DFT results

| compound | symmetry | case | functional | remark | result |
|---|---|---|---|---|---|
| Pb3Au2Hg2Sb4 | P-3m1 | on the lattice of Ca3Au2Hg2Sb4 | r2SCAN | doubtful: the average over energy may be far from the value at the Fermi level itself, and can even change the other way | average DOS within approximately ±0.4 eV of the Fermi level 0.298 states/eV per atom |
| triclinic CuZnCl₄ | P1̄, #2 | - | HSE06 | - | maximum magnitude of the atomic-sphere moment μ(Cu) 0.66 μB |